DFT results

Formula; Symmetry; System; experiment; Method; Remark; Result
Sr₂NiRuGa₆; C2/m; -; -; r2SCAN; -; computed electronic band gap 0.0 eV
AuS; C2/m; -; -; HSE06 + spin-orbit coupling; -; "Seebeck coefficient S (undoped, DOS scattering, 600 K) -394 uV/K; Seebeck coefficient S (undoped, DOS scattering, 900 K) -347 uV/K"
Fm-3m Ir(111) on P42/mnm MgSb2O6(101); -; -; -; r2SCAN+rVV10; -; "minimum interfacial distance 2.00 Å; interface dipole potential step ΔV -0.479 eV"
CsIrP; P4/nmm; -; -; r2SCAN+rVV10; -; "reflectivity for light of wavelength 450 nm 36 %; reflectivity for light of wavelength 550 nm 25 %; reflectivity for light of wavelength 633 nm 25 %; reflectivity for light of wavelength 650 nm 26 %"
Sr₃AlSb₃; Cmce; aluminum-site vacancy (VAl), in the growth that favours it most; -; r2SCAN+rVV10 with HSE06 band edges; further charges may be stable; "formation energy at the VBM for charge state +3 1.74 eV; formation energy at the VBM for charge state +2 1.64 eV; formation energy at the VBM for charge state +1 1.57 eV; formation energy at the VBM for charge state 0 1.78 eV; formation energy at the VBM for charge state -1 1.80 eV; formation energy at the VBM for charge state -2 2.22 eV"
In5N3As2; C2; -; -; HSE06; -; ΔE_f 0.0 eV atom⁻¹
Mg2Cu; Fddd; -; formation enthalpy -28.8 kJ/mol, or -0.0995 eV/atom (298 K); MS2; -; ΔE_f -0.1 eV atom⁻¹
CdCl2-type CoCl₂; -; -; -; revPBE+D3; "D3 may have made this false; in its own antiferromagnetic order"; total magnetic moment per atom 0.0 μB per atom